First-principles data

NiMn2O6 (Pnnm, #58) was studied in r²SCAN+U, where its magnetic moment equals 0.00 μ_B/atom.
CsAg2As (I41/amd, #141) was studied in r²SCAN+rVV10, where its magnetic moment equals 0.00 μ_B/atom.